DFT results

When Mo$_{2}$ZrSe$_{8}$ [#12] is calculated with HSE06+D3(BJ), the unit-cell volume (Z = 2) is 521.3 Å³. We ran r²SCAN+U on FeNi$_{2}$SbO$_{6}$ [#146] and found that its unit-cell volume (hexagonal axes) is 314.4 Å³ and its number of atoms in the cell is 30. When ordered RbAuSe$_{1.5}$S$_{0.5}$ [#38] is calculated with HSE, the unit-cell volume is 478.9 Å³, the number of atoms in the cell is 16 and the volume per atom is 29.93 Å³. We ran r²SCAN on AuYO$_{2}$ [#194] and found that its unit-cell volume is 132.1 Å³ and its number of formula units Z is 2. When AlLu$_{2}$Si$_{2}$ [#71] is calculated with HSEsol, the unit-cell volume (10 atoms) is 186.7 Å³ and the volume per atom is 18.67 Å³. When CdZn$_{2}$F$_{2}$Br$_{4}$ [#139] is calculated with PET-MAD-S 1.6 (machine-learned potential), the unit-cell volume is 441.0 Å³ and the number of formula units Z is 2. When KAcPb2Se4 [I4/mmm] is calculated with r²SCAN+SOC, the unit-cell volume (Z = 2) is 498.5 Å³. When ordered RuGe$_{0.25}$Si$_{0.75}$ [#146] is calculated with LDA, the unit-cell volume (hexagonal axes) is 311.8 Å³, the number of atoms in the cell is 24 and the volume per atom is 12.99 Å³. We ran r²SCAN+rVV10 on GeBiSe$_{3}$ [#148] and found that its unit-cell volume (hexagonal axes, Z = 6) is 834.3 Å³. We ran SCAN+rVV10 on β-PbO2 [P42/mnm] and found that its unit-cell volume (6 atoms) is 84.00 Å³. When HfLu$_{2}$N$_{3}$ [#164] is calculated with r²SCAN, the unit-cell volume is 75.42 Å³ and the number of atoms in the cell is 6. When AuTi$_{4}$AsC$_{2}$ [#187] is calculated with r²SCAN, the unit-cell volume (Z = 1) is 108.6 Å³. When Pb$_{2}$RbCl$_{5}$ [#140] is calculated with r²SCAN+rVV10, the unit-cell volume (Z = 4) is 888.6 Å³. We ran PBE+U on RuMnLiO$_{4}$ [#74] and found that its unit-cell volume (Z = 4) is 312.8 Å³. We ran r²SCAN+rVV10 on NbSeS$_{3}$ [#1] and found that its unit-cell volume (Z = 2) is 225.0 Å³. We ran MACE-MPA-0 (machine-learned potential) on InFeY [#12] and found that its unit-cell volume (12 atoms) is 261.4 Å³ and its volume per atom is 21.78 Å³. When La3CoBi [R-3m] is calculated with MACE-MPA-0 (machine-learned potential), the unit-cell volume (hexagonal axes, Z = 3) is 446.4 Å³. When Zn$_{2}$SrAsP [#14] is calculated with r²SCAN, the unit-cell volume (Z = 4) is 428.2 Å³ and the volume per atom is 21.41 Å³. We ran r²SCAN on Ta$_{12}$Li$_{3}$O$_{31}$ [#6] and found that its unit-cell volume is 587.4 Å³ and its number of atoms in the cell is 46. When InIrFeTi [#216] is calculated with GGA-PBEsol, the unit-cell volume is 232.0 Å³ and the number of formula units Z is 4. We ran r²SCAN on manganese gallium sulfide (MnGa$_{2}$S$_{4}$) [#82] and found that its unit-cell volume is 306.2 Å³ and its number of formula units Z is 2. When YVO4 [I41/amd] is calculated with vdW-DF2, the unit-cell volume is 338.9 Å³ and the number of atoms in the cell is 24. We ran GGA-PBE on WTiCs$_{2}$Br$_{6}$ [#164] and found that its unit-cell volume is 325.0 Å³ and its number of atoms in the cell is 10. We ran AM05 on TiRuIrPt [Pmmm] and found that its unit-cell volume (4 atoms) is 56.21 Å³ and its volume per atom is 14.05 Å³. We ran vdW-DF3-opt2 on Bi$_{3}$CsSe$_{5}$ [#62] and found that its unit-cell volume is 1166 Å³ and its number of formula units Z is 4. We ran vdW-DF3-opt2 on Sn$_{2}$AuK$_{3}$O$_{3}$ [#164] and found that its unit-cell volume is 213.3 Å³ and its number of atoms in the cell is 9. When ZnTl2SnAs4 [I-42m] is calculated with r²SCAN+SOC, the unit-cell volume is 443.1 Å³ and the number of atoms in the cell is 16. When C$_{5}$H$_{4}$Cl$_{2}$OS$_{2}$ [#15] is calculated with rVV10, the unit-cell volume (56 atoms) is 784.6 Å³ and the volume per atom is 14.01 Å³. We ran r²SCAN+rVV10 on Cd$_{5}$TeS$_{4}$ [#156] and found that its unit-cell volume is 535.4 Å³, its number of formula units Z is 2 and its volume per atom is 26.77 Å³. We ran GGA-PBEsol on Ti3In5 [Cmmm] and found that its unit-cell volume (16 atoms) is 310.5 Å³. We ran r²SCAN+rVV10 on C₉H₁₃EuN₄O₉ [P1̄] and found that its unit-cell volume is 634.3 Å³, its number of atoms in the cell is 72 and its volume per atom is 8.810 Å³. When SnSTe [#156] is calculated with rev-vdW-DF2, the unit-cell volume (Z = 2) is 161.8 Å³.